Computed values

Boltzmann equation in the hybrid HSE06 run on ilmenite-type MgGeO3 (R-3), temperature: 300, grain: 20 finished: mean phonon thermal conductivity at room temperature from Boltzmann transport with the HSE06 hybrid functional = 16.30 W/(m K), κ_L along the lowest-κ direction at room temperature (HSE06, BTE) = 13.97 W/(m K), highest-to-lowest directional ratio of lattice thermal conductivity κ_l at room temperature obtained by solving the BTE with HSE06 = 1.25, average phonon broadening relative to mode frequency at room temperature from the BTE with the HSE06 hybrid functional = 1.21 %, relative coherence contribution to the lattice thermal conductivity at room temperature (BTE, HSE06) = 2.30 %, directionally averaged HSE06 κ_L at room temperature with 20 nm grains = 5.6 W/(m K)
Boltzmann equation in the hybrid HSE06 run on MgGaTi(PO4)3 (R3c, #161), temperature: 300 finished: mean phonon thermal conductivity at room temperature from Boltzmann transport with the HSE06 hybrid functional = 3.65 W/(m K), κ_L along the lowest-κ direction at room temperature (HSE06, BTE) = 3.31 W/(m K), highest-to-lowest directional ratio of lattice thermal conductivity κ_l at room temperature obtained by solving the BTE with HSE06 = 1.15, average phonon broadening relative to mode frequency at room temperature from the BTE with the HSE06 hybrid functional = 2.48 %, relative coherence contribution to the lattice thermal conductivity at room temperature (BTE, HSE06) = 19.45 %
Boltzmann equation in the hybrid HSE06 run on GaAl4As5 (P21, #4), temperature: 300 finished: mean phonon thermal conductivity at room temperature from Boltzmann transport with the HSE06 hybrid functional = 38.19 W/(m K), κ_L along the lowest-κ direction at room temperature (HSE06, BTE) = 36.55 W/(m K), highest-to-lowest directional ratio of lattice thermal conductivity κ_l at room temperature obtained by solving the BTE with HSE06 = 1.12, average phonon broadening relative to mode frequency at room temperature from the BTE with the HSE06 hybrid functional = 0.30 %, relative coherence contribution to the lattice thermal conductivity at room temperature (BTE, HSE06) = 0.00 %